titanium orthosilicate [F-43m] | DFT (PBE) | unit-cell volume (Z = 4) 502.6 Å³
Cr6AlP [Pm-3] | DFT (r2SCAN) | unit-cell volume (Z = 1) 90.68 Å³